DFT results

Ag2AuC6LiNa2 (C2) / LDA / volume of the unit cell 424.8 Å³ / number of atoms in the cell 24 / volume per atom 17.70 Å³